Simulation summary

Q: What does r2SCAN give for RbK3Te2Br8I4 (space group Pm)?
A: The volume of the conventional unit cell is 690.4 Å³ and the number of formula units Z is 1.

Task: estimate the r2SCAN result for Fe2Pd (space group I4/mmm).
Answer: volume of the conventional unit cell (6 atoms) 79.20 Å³

Q: What does MACE-MPA-0 (machine-learned potential) give for CaZrCo2 (space group P4/mmm)?
A: The volume of the conventional unit cell is 72.11 Å³ and the number of formula units Z is 1.

Q: What does LDA give for GeSnO3 (space group Pm-3m)?
A: The volume of the conventional unit cell is 62.02 Å³ and the number of formula units Z is 1.

Task: estimate the HSE06 result for KCd4P3 (space group R-3m).
Answer: volume of the conventional unit cell (hexagonal axes) 594.0 Å³ and number of formula units Z 3

Task: estimate the rev-vdW-DF2 result for WMo3Se8 (space group Pm).
Answer: volume of the conventional unit cell 252.2 Å³, number of formula units Z 1 and volume per atom 21.02 Å³

Q: What does r2SCAN+U give for Tl2CoPdF6 (space group P4/mmm)?
A: The volume of the conventional unit cell is 150.6 Å³ and the number of formula units Z is 1.

Task: estimate the MS0 result for ScGaO3 (space group R-3c).
Answer: volume of the conventional unit cell (hexagonal axes, Z = 6) 311.8 Å³ and volume per atom 10.39 Å³